DFT results

formula & symmetry & system & method & remark & result \\
\hline
barium hexafluorotitanate & R$\bar{3}$m & Ga$_\text{Ti}$, in the growth that favours it most & r2SCAN with HSE06 band edges & further charges may be stable & formation energy in the 0 charge state with the Fermi level at the valence band maximum 0.72 eV; formation energy in the -1 charge state with the Fermi level at the valence band maximum 3.33 eV \\
K$_{3}$AlAs$_{2}$ & P$\bar{1}$ & Al$_\text{As}$, site 2i at 0.3 0.66 0.81, in the growth that favours it most & r2SCAN+rVV10 with HSE06 band edges & - & formation energy in the +1 charge state with the Fermi level at the valence band maximum 1.28 eV; formation energy in the 0 charge state with the Fermi level at the valence band maximum 1.41 eV; formation energy in the -1 charge state with the Fermi level at the valence band maximum 2.15 eV; formation energy in the -2 charge state with the Fermi level at the valence band maximum 3.79 eV \\
Li2HfO3 & C2/c & Mg on Li's site, site 4e at 0 0.24 0.25, in the growth that favours it most & r2SCAN with HSE06 band edges & further charges may be stable & formation energy in the +1 charge state with the Fermi level at the valence band maximum -4.52 eV; formation energy in the 0 charge state with the Fermi level at the valence band maximum 0.89 eV; formation energy in the -1 charge state with the Fermi level at the valence band maximum 7.55 eV \\
CaCuAs & P6$_{3}$/mmc & Tb$_\text{Ca}$, in the growth that favours it most & r2SCAN with HSE06 band edges & - & formation energy in the +1 charge state with the Fermi level at the valence band maximum 0.80 eV; formation energy in the 0 charge state with the Fermi level at the valence band maximum 1.19 eV \\
ScGeSbO6 & P42nm & interstitial H, in the growth that favours it most & r2SCAN with HSE06 band edges & further charges may be stable & formation energy in the +1 charge state with the Fermi level at the valence band maximum -1.86 eV; formation energy in the -1 charge state with the Fermi level at the valence band maximum 5.32 eV \\
InAlSb2 & I-42d & In vacancy, in the growth that favours it most & r2SCAN+rVV10 with HSE06 band edges & - & formation energy in the -2 charge state with the Fermi level at the valence band maximum 3.50 eV; formation energy in the -3 charge state with the Fermi level at the valence band maximum 4.14 eV \\
silver metaborate & Cc & Si$_\text{B}$, in equilibrium with the phases into which the crystal would decompose & r2SCAN with HSE06 band edges & - & formation energy in the +1 charge state with the Fermi level at the valence band maximum 2.78 eV; formation energy in the 0 charge state with the Fermi level at the valence band maximum 3.52 eV; formation energy in the -1 charge state with the Fermi level at the valence band maximum 4.71 eV \\
CsTeSe3 & P21/c & O on Se's site, site 4e at 0.12 0.6 0.47, in the growth that favours it most & r2SCAN+rVV10 with HSE06 band edges & further charges may be stable & formation energy in the +2 charge state with the Fermi level at the valence band maximum 2.10 eV; formation energy in the +1 charge state with the Fermi level at the valence band maximum 1.99 eV; formation energy in the 0 charge state with the Fermi level at the valence band maximum 1.13 eV; formation energy in the -2 charge state with the Fermi level at the valence band maximum 2.60 eV \\